{"compound": "Cu2Ti", "space_group": "P6/mmm, hexagonal", "method": "DFT (r2SCAN)", "bulk modulus B [GPa]": 150}
{"compound": "CdMg2TeSe2", "space_group": "Cmc21, orthorhombic", "method": "DFT (r2SCAN)", "bulk modulus B [GPa]": 46}
{"compound": "antifluorite Be2B", "space_group": "Fm-3m, cubic", "experiment": "bulk modulus = 124 GPa (298 K, adiabatic)", "method": "AM05", "bulk modulus B [GPa]": 150}
{"compound": "VO", "space_group": "Pm-3m, cubic", "method": "DFT (r2SCAN)", "bulk modulus B [GPa]": 244}
{"compound": "AlGaMn", "space_group": "P4/nmm, tetragonal", "method": "DFT (r2SCAN)", "bulk modulus B [GPa]": 108}
{"compound": "C24F16N2", "space_group": "P21/c", "method": "SevenNet-l3i5+D3(BJ) (machine-learned potential)", "bulk modulus B [GPa]": 11}
{"compound": "MnCaAs2O7", "space_group": "P21/c, monoclinic", "method": "r²SCAN+U", "bulk modulus B [GPa]": 70}
{"compound": "In2NaRbSi2", "space_group": "P4mm, tetragonal", "method": "DFT (PBEsol)", "bulk modulus B [GPa]": 23}
{"compound": "PdRu3Y4", "space_group": "P4/mmm, tetragonal", "method": "DFT (r2SCAN)", "bulk modulus B [GPa]": 113}
{"compound": "Ga5P4Sb", "space_group": "Cm", "method": "MACE-MPA-0 (machine-learned potential)", "bulk modulus B [GPa]": 71}
{"compound": "ZnAu3La4", "space_group": "Pmm2, orthorhombic", "method": "SevenNet-0 (machine-learned potential)", "bulk modulus B [GPa]": 56}
{"compound": "IrGd2O6", "space_group": "P2/c, monoclinic", "method": "DFT (r2SCAN)", "bulk modulus B [GPa]": 156}
{"compound": "Pd5PtAs", "space_group": "P4/mmm, tetragonal", "method": "DFT (PBEsol)", "bulk modulus B [GPa]": 196}
{"compound": "AlY4Ge4", "space_group": "C2/m, monoclinic", "method": "DFT (r2SCAN)", "bulk modulus B [GPa]": 83}
{"compound": "YSc3Cu4", "space_group": "P4/mmm", "method": "DFT (r2SCAN)", "bulk modulus B [GPa]": 89}
{"compound": "Mn2CoRu", "space_group": "Imm2", "method": "DFT (r2SCAN)", "bulk modulus B [GPa]": 156}